compound & symmetry & measured & method & heat capacity at 50 K and constant volume [J/(mol K)] & heat capacity at 100 K and constant volume [J/(mol K)] & heat capacity at 200 K and constant volume [J/(mol K)] & heat capacity at 298 K and constant volume [J/(mol K)] & heat capacity at 600 K and constant volume [J/(mol K)] & heat capacity at 1000 K and constant volume [J/(mol K)] \\
\hline
BaSr7MnTi7O24 & R3m & - & r2SCAN+U & 136 & 364 & 656 & 800 & 936 & 976 \\
CaCo2Ga3 & Cmcm & - & r2SCAN meta-GGA & 38.4 & 93.6 & 130.8 & 140.4 & 147.6 & 148.8 \\
InSbO4 & P2_1/c & - & r2SCAN meta-GGA & 15.0 & 44.4 & 87.0 & 111.0 & 137.4 & 145.2 \\
SrZn5 & P6/mmm & - & r2SCAN meta-GGA & 63.6 & 115.2 & 139.8 & 145.2 & 148.2 & 149.4 \\
Ca4OCl6 & P63mc & - & r2SCAN meta-GGA & 73 & 165 & 233 & 254 & 268 & 273 \\
hexagonal Li3Sb & P6_3/mmc & - & r2SCAN meta-GGA & 21.2 & 47.2 & 76.8 & 88.0 & 96.4 & 98.4 \\
AuSeO3 & P-1 & - & r2SCAN+rVV10 & 26.5 & 48.5 & 77.5 & 95.0 & 115.0 & 121.0 \\
Cs2Hg3Ge2S8 & P-1 & - & r2SCAN+rVV10 & 158 & 237 & 316 & 345 & 366 & 370 \\
Nb4CrSi3 & I4/mcm & - & r2SCAN meta-GGA & 23.2 & 86.4 & 152.8 & 175.2 & 192.8 & 196.8 \\
Ba3Fe2TeO9 & P6_3mc & - & r2SCAN+U & 63 & 148 & 253 & 303 & 352 & 366 \\
Ba2MgReN4 & P2_1/m & - & r2SCAN meta-GGA & 41.6 & 85.6 & 136.8 & 161.6 & 187.2 & 194.4 \\
fluorite-type AuGa2 & - & - & r2SCAN meta-GGA & 33.3 & 57.9 & 69.9 & 72.6 & 74.4 & 74.7 \\
Na2BO2(OH) & Pnma & - & r2SCAN meta-GGA & 18.9 & 54.6 & 90.3 & 108.5 & 140.0 & 157.5 \\
BaLa2RuO7 & P2_1/c & - & r2SCAN meta-GGA & 51 & 111 & 190 & 227 & 261 & 270 \\
Li4GeS4 & Pnma & - & r2SCAN meta-GGA & 36.9 & 94.5 & 166.5 & 194.4 & 216.0 & 221.4 \\
Ca10(AsO4)6Se & P-3 & - & r2SCAN meta-GGA & 148 & 373 & 640 & 779 & 939 & 988 \\
Gd3MnAlS7 & P63 & - & r2SCAN meta-GGA & 73 & 163 & 245 & 271 & 292 & 296 \\
KSb2 & C2/m & - & r2SCAN+rVV10 & 41.4 & 62.4 & 71.4 & 73.2 & 74.4 & 74.7 \\
CaTa2O6 & P4_2/mnm & - & r2SCAN meta-GGA & 27.9 & 71.1 & 135.9 & 171.0 & 207.9 & 217.8 \\
K3(SeO4)F & I4/mcm & - & r2SCAN meta-GGA & 65.7 & 121.5 & 165.6 & 185.4 & 210.6 & 218.7 \\
Zn2Ge2AsP3 & C2 & - & r2SCAN meta-GGA & 42.4 & 96.8 & 156.0 & 177.6 & 193.6 & 197.6 \\
InNbTeO5(TeO3) & Pca2_1 & - & r2SCAN meta-GGA & 43 & 106 & 187 & 230 & 277 & 290 \\
AgHg2AlS4 & I-42m & - & r2SCAN meta-GGA & 73.6 & 117.6 & 164.8 & 181.6 & 194.4 & 197.6 \\
Pt2In14Ga3O8F15 & R-3 & - & r2SCAN meta-GGA & 252 & 512 & 794 & 911 & 1008 & 1033 \\
YTiO3 & Cc & - & r2SCAN+U & 10.5 & 35.5 & 76.5 & 97.0 & 116.5 & 121.5 \\
Ca2Si9B36C & Cm & - & r2SCAN meta-GGA & 19 & 120 & 394 & 638 & 994 & 1118 \\
Ba5P9 & Fdd2 & - & r2SCAN+rVV10 & 127 & 220 & 294 & 321 & 342 & 346 \\
RbNa7Co2O6 & C2/m & - & r2SCAN+U & 78 & 189 & 301 & 346 & 384 & 394 \\
CaZrO3 & Cmcm & CaZrO3 (Pnma): heat capacity = 23.88 cal/(mol K) (298 K) & r2SCAN meta-GGA & 11.5 & 37.5 & 79.0 & 99.0 & 117.0 & 122.0 \\
CeHf3O8 & P1 & - & r2SCAN meta-GGA & 37 & 97 & 186 & 233 & 278 & 292 \\
AgNi2CoF8 & Cmmm & - & r2SCAN+U & 48 & 128 & 222 & 259 & 288 & 295 \\
C2H8Cl2MnN4O2 & Iba2 & - & r2SCAN+rVV10 & 61 & 124 & 192 & 238 & 323 & 378 \\